Simulation summary

Sr₂YAlS₅ in Cmc2₁, conduction-band electrons by r2SCAN with spin–orbit coupling → Seebeck coefficient S at room temperature and doping concentration 1e+18 cm⁻³ -430 uV/K, Seebeck coefficient S at room temperature and doping concentration 1e+19 cm⁻³ -238 uV/K, Seebeck coefficient S at room temperature and doping concentration 1e+20 cm⁻³ -87 uV/K